Simulation summary

La2GaAl2Sn (P-6m2)
functional: PET-MAD-S 1.6 (machine-learned potential)
mean atomic volume: 25.6 A^3/atom

NbMoS4 (P-6m2)
functional: rev-vdW-DF2
mean atomic volume: 18.3 A^3/atom

Pd(SeO3)2 (P2_1/c)
functional: r²SCAN
elastic stiffness constant C11: 125 GPa
elastic stiffness constant C12: 33.0 GPa
elastic stiffness constant C13: 25.7 GPa
elastic stiffness constant C22: 36.3 GPa
elastic stiffness constant C23: 30.6 GPa
elastic stiffness constant C33: 59.1 GPa

Sr0.5Pb0.5SnO3/BaZr0.5Ti0.5O3 heterojunction, (001) orientation, at the in-plane lattice constant of BaZr0.5Ti0.5O3
functional: a dielectric-dependent hybrid with spin–orbit coupling
band offset VBM(first layer) − VBM(second layer): 0.335 eV
computed band gap Eg of the first layer: 3.196 eV
computed band gap Eg of the second layer: 4.082 eV

SrLaCoFeO6 (Cm)
functional: r²SCAN+U
vibrational free energy F_vib at T = 50 K: 57 meV/atom
vibrational free energy F_vib at T = 100 K: 55 meV/atom
vibrational free energy F_vib at T = 200 K: 45 meV/atom
vibrational free energy F_vib at T = 298 K: 27 meV/atom
vibrational free energy F_vib at T = 600 K: -66 meV/atom
vibrational free energy F_vib at T = 1000 K: -247 meV/atom

β-Al0.5Ga1.5O3/β-Al1.25In0.25Ga0.5O3 heterojunction, (010) orientation, at the in-plane lattice constant of β-Al0.5Ga1.5O3
functional: a dielectric-dependent hybrid with spin–orbit coupling
band offset CBM(second layer) − CBM(first layer): 0.252 eV
computed band gap Eg of the first layer: 5.583 eV
computed band gap Eg of the second layer: 6.022 eV

Cu2HgSiTe2Se2 (C2)
functional: r²SCAN
computed band gap: 0.21 eV

Be4Te3O (P-43m)
functional: PBEsol
remark: without LO-TO splitting
ω_max(Γ): 553 1/cm

theta-aluminium oxide, (Vac(Al) + Si(Al)) complex
functional: HSE06
remark: the host may rearrange around Si_Al–v_Al(+1)
Eb ((Si(Al)–Vac(Al))^+ formed from Si(Al)^+ + Vac(Al)^0, > 0 is attractive): -0.16 eV

HfWO4(110) slab (I4_1md), 9.6-Å-thick slab
functional: PET-OMAD-S (machine-learned potential)
specific surface energy: 1.29 J/m2

PdNi4AlP (P4/mmm), Co(Pd), sublattice concentration 1/4
functional: HSE06
remark: doubtful: the average over energy may be far from the value at the Fermi level itself, and can even change the other way
average DOS within approximately ±0.4 eV of the Fermi level: 0.185 states/eV per atom

GeSi13 (Cm)
functional: PBEsol
computed band gap: 0.45 eV

Ca2Ag2Si (C2/c)
functional: r²SCAN
electric field gradient Vzz at Ca: -0.92 ×10²¹ V/m²
calcium electric field gradient (EFG) asymmetry parameter: 0.68
modulus of the calcium nuclear quadrupole coupling e²Qq/h: 0.909 MHz
frequency of the uppermost Ca NQR line: 0.185 MHz
electric field gradient Vzz at Ag: 18.7 ×10²¹ V/m²
silver electric field gradient (EFG) asymmetry parameter: 0.15

Sc3ZnAl2 (P4/mmm)
functional: r²SCAN+rVV10+SOC
average DOS within approximately ±0.2 eV of the Fermi level: 0.498 states/eV per atom

Mg6IrPd5 (Cmmm)
functional: r²SCAN
computed energy gap including spin-orbit interaction: 0.00 eV

Li5In2VS8 (P-42m)
functional: HSE06
mean atomic volume: 21.6 A^3/atom